Calculated properties

At the HSE06 level, In₂AgAu₃Sn₃ (space group P3m1, #156) shows an E_f of -0.16 eV atom⁻¹.
At the r2SCAN with HSE06 band edges level, interstitial O in Ruddlesden-Popper Sr2SnO4 (space group I4/mmm) shows a (+/0) donor level above the valence band of 0.88 eV, a (+/0) donor level below the conduction band of 3.63 eV, a (0/2−) transition level above the valence band of 2.53 eV and a (0/2−) transition level below the conduction band of 1.98 eV.